Calculated properties

hexagonal Gd5Sb3 (space group P6_3/mcm); r2SCAN+rVV10; states at Fermi level with spin-orbit coupling: 0.46 per eV per atom
monoclinic CsPd2As2 (space group C2/m), (001) surface; DFT-PBEsol; work function: 1.04 eV
TaW4 (space group R-3m); DFT-PBEsol; lowest optical phonon at the zone centre (negative if imaginary): 165.6 cm⁻¹
orthorhombic Sr3Al2Ge2 (space group Immm), n-type carriers; r2SCAN+SOC (remark: The undoped crystal's own electrons and holes change the coefficient by 10 μV/K or more up to 10²¹ per cm³ at 300 K, up to 10²¹ at 600 K and up to 10²¹ at 900 K, and the second set's often at heavier doping and lower temperature too. Those values hang on the overlap, and on giving electrons and holes the same relaxation time. r2SCAN can close a real gap. HSE06 gives these bands no gap); Seebeck coefficient at 900 K (doping 1e+18 per cm³): -8 μV/K; Seebeck coefficient at 900 K (doping 1e+19 per cm³): -8 μV/K; Seebeck coefficient at 900 K (doping 1e+20 per cm³): -8 μV/K; Seebeck coefficient at 900 K (doping 1e+21 per cm³): -6 μV/K
orthorhombic Rh6Cu3Sn2Si (space group Immm); DFT-PBEsol; energy of formation: -0.43 eV/atom
tetragonal BaAuAl2Sn (space group I4mm); DFT-r2SCAN; energy of formation: -0.59 eV/atom
tetragonal Sr2Mn3Bi2O2 (space group I4/mmm), (112) surface, top layer 3 Mn, then Sr and, on the other side, top layer Sr, then Bi; DFT-r2SCAN; mean surface energy: 0.92 J/m²; mean tensile surface stress averaged over directions: 1.2 N/m
hexagonal ScPo (space group P6_3/mmc); r2SCAN, from the Fermi surface; mean plasma frequency: 2.79 eV
AlNb2C2 (space group Immm); DFT-r2SCAN; lowest optical phonon at the zone centre (negative if imaginary): 177.2 cm⁻¹
trigonal La2PdPt3Sn2 (space group P3m1); DFT-r2SCAN; reflectance (450 nm): 38 %; reflectance (550 nm): 35 %; reflectance (633 nm): 43 %; reflectance (650 nm): 46 %
tetragonal ordered In0.5Al0.5P (space group P-4m2); r2SCAN+SOC; undoped Seebeck coefficient with scattering by density of states (900 K): -373 μV/K
trigonal YAgZnF6 (space group P-31c); DFT-r2SCAN; electrons per atom (filled shells, F 2p): 5.7; band centre from the valence band top (filled shells, F 2p): -3.99 eV
tetragonal Y2Pd5Ge2 (space group P4/mmm); DFT-r2SCAN; mean Bader charge (Y): 1.78 e; mean Bader charge (Pd): -0.63 e; mean Bader charge (Ge): -0.22 e
CaIn2O4 (space group Fd-3m), interstitial O; r2SCAN with HSE06 band edges; zero phonon line (electron capture at charge +1): 2.67 eV
B1 LuTe; r2SCAN+rVV10; permittivity at 633 nm (ε1): -3.7; permittivity at 633 nm (ε2): 5.1
monoclinic NaCuF3 (space group P2_1/c); r2SCAN+U; energy above hull: 0.0 meV/atom; density: 4.11 g/cm³
orthorhombic BiB3O6; DFT-r2SCAN; mean on site force constant (Bi): 167 N/m; mean on site force constant (B): 496 N/m; mean on site force constant (O): 386 N/m
SrGa2P2 (space group P63/mmc), at 300 K; DFT-r2SCAN; lattice thermal conductivity: 11 W/(m K); isotopically pure lattice thermal conductivity: 11 W/(m K); lattice thermal conductivity in 100 nm grains: 6.2 W/(m K); lattice thermal diffusivity: 6.2 mm²/s; isochoric heat capacity: 1.70 MJ/(m³ K); heat capacity weighted anharmonic linewidth percent of frequency: 0.93
triclinic Sr4Hf3ZrO12 (space group P-1), neutral hafnium monovacancy, Hf-rich growth, Wyckoff site 1b at x = 0, y = 0, z = 0.5; DFT-r2SCAN; change of net moment: 0.0 μB
TiMnIrSn (space group F-43m); DFT-r2SCAN; mean on site force constant (Ti): 121 N/m; mean on site force constant (Mn): 96 N/m; mean on site force constant (Ir): 121 N/m; mean on site force constant (Sn): 183 N/m
orthorhombic La2AlGe3 (space group Pmm2); DFT-r2SCAN; absorption of a small sphere in water (400 to 700 nm): 19 μm²/μm³; absorption of a small sphere in water (700 to 1350 nm): 4.5 μm²/μm³
tetragonal Ag2TeI4 (space group I4/m); r2SCAN+D3(BJ)-ATM; static permittivity: 11.4
rhombohedral Y3Hf3TaN8 (space group R-3m); DFT-r2SCAN; bulk modulus: 208 GPa
monoclinic La3NOSeS (space group Cm); r2SCAN+D3(BJ)-ATM (remark: doubtful: it includes the strain energy of another functional's geometry); energy of mixing from La3NOS2 and La3NOSe2 in the C2/m structure: 4.905 meV/atom
hexagonal Pd2Ge3 (space group P6_3/mmc); PET-OMAD-S (machine-learned potential); volume: 17.2 Å³/atom
monoclinic C2H10F10N2Np2 (space group C2/c), (110) surface, top layer half a layer of F, then F; r2SCAN+rVV10; filled surface states above valence top: 0.78 eV; tensile surface stress averaged over directions: 0.8 N/m
orthorhombic CaSn3S4 (space group Cmmm), arsenic dopant on a sulfur site (next to 2 Ca and 4 Sn), 1 of 16 replaced; DFT (LDA); substitution energy: 1.51 eV
Y2MgHfO6 (space group R3); DFT-r2SCAN; elastic constant (C11): 283 GPa; elastic constant (C12): 132 GPa; elastic constant (C13): 74.7 GPa; elastic constant (C33): 172 GPa; elastic constant (C44): 72.0 GPa; elastic constant (C14): 10.5 GPa
CuCdHgAlSe4 (space group I-4); B3PW91; volume: 25.5 Å³/atom
K2BeSnCl6 (space group R3); r2SCAN+rVV10; electron mass (in the ab plane): 2.0 m_e; electron mass (along c): 1.1 m_e
tetragonal Ca2IrAgN (space group P4/mmm); DFT-r2SCAN (remark: metallic, and in good metals electrons carry most of the heat); bulk over shear modulus: 1.87; longitudinal sound speed: 4.69 km/s; transverse sound speed: 2.62 km/s; mean sound speed: 2.92 km/s; Debye temperature: 324 K; minimum lattice thermal conductivity: 0.77 W/(m K)
tetragonal La2Pd4AuSi3 (space group P-4m2); DFT-r2SCAN; unscreened plasma energy of free electrons: 4.42 eV; least unscreened plasma energy over polarisations: 3.22 eV; lowest plasmon: 13.18 eV; plasmonic quality −ε1/ε2 at 633 nm: 0.18; sunlight absorbed by an opaque piece: 40 %; daylight through a 10 nm film: 36 %